Compound; Space group; Method; Result
GaTiSe3; Pnma; r²SCAN+rVV10; "mean Bader basin volume (Ga) 14.2 Å³; mean Bader basin volume (Ti) 10.5 Å³; mean Bader basin volume (Se) 31.9 Å³"
Ti5Rh4Pt; P4/mmm; r²SCAN; "mean Bader basin volume (Ti) 9.7 Å³; mean Bader basin volume (Rh) 19.7 Å³; mean Bader basin volume (Pt) 21.9 Å³"